r2SCAN gives V3WMo4 (space group P4/mmm, #123) an energy above hull (E_hull) of 4 meV atom⁻¹, a cohesive energy (E_coh) of 5.69 eV atom⁻¹, a density of states at the Fermi level of 0.53 per eV per atom, a bare electronic specific heat coefficient γ of 9.92 mJ/(mol K²), a ρ of 10.18 g cm⁻³ and an energy of formation including the spin-orbit interaction of -0.121 eV atom⁻¹.

r2SCAN predicts that Mn2Fe4Ge2C (space group Fmmm) has an energy above hull (E_hull) of 135 meV atom⁻¹, a cohesive energy (E_coh) of 4.47 eV atom⁻¹, a density of states at the Fermi level of 0.40 per eV per atom, a bare electronic specific heat coefficient γ of 8.46 mJ/(mol K²) and a ρ of 7.48 g cm⁻³.

a learned potential, harmonic, on a structure that the potential relaxed and DFT didn't predicts that SrLa2ZnO5 (space group P2_1/c, #14) has an edge ratio ν_high/ν_low of the lowest-lying vibrational band gap predicted by an ML potential (1 for a gapless spectrum) of 1.03, a ZPE (MLIP) of 50.4 meV atom⁻¹ and a vibrational contribution to the entropy at T = 298 K (ML potential) of 225.0 J/(mol K).

r²SCAN+rVV10 gives ordered NbTe0.5S1.5 (space group Pm, #6) a heat capacity C_v at 50 K of 15.0 J/(mol K), a heat capacity C_v at 100 K of 37.2 J/(mol K), a heat capacity C_v at 200 K of 60.0 J/(mol K), a heat capacity C_v at 298 K of 67.2 J/(mol K), a heat capacity C_v at 600 K of 72.9 J/(mol K) and a heat capacity C_v at 1000 K of 74.1 J/(mol K).

r²SCAN, quasi-harmonic to first order, at constant pressure, with the electrons' part, if any predicts that Na6MgCl8 (space group Fm-3m) has a r2SCAN-calculated heat capacity Cp at 300 K of 372 J/(mol K).

r2SCAN gives Pt5Ag6 (space group C2/m, #12) an energy above hull (E_hull) of 41 meV atom⁻¹, a cohesive energy (E_coh) of 4.18 eV atom⁻¹, a density of states at the Fermi level of 0.53 per eV per atom, a bare electronic specific heat coefficient γ of 13.6 mJ/(mol K²), a ρ of 15.08 g cm⁻³ and an energy of formation including the spin-orbit interaction of -0.018 eV atom⁻¹.

r²SCAN+rVV10 predicts that a-Se0.43Ge0.38Ga0.19 (remark: a learned potential made the glass) has a S_vib at T = 300 K of 4.57 k_B per atom and an E_ZPE of 28.1 meV atom⁻¹.

r2SCAN predicts that Cu6AgGa6 (space group Immm, #71) has an energy above hull (E_hull) of 45 meV atom⁻¹, a cohesive energy (E_coh) of 3.39 eV atom⁻¹, a density of states at the Fermi level of 0.28 per eV per atom, a bare electronic specific heat coefficient γ of 8.6 mJ/(mol K²) and a ρ of 8.25 g cm⁻³.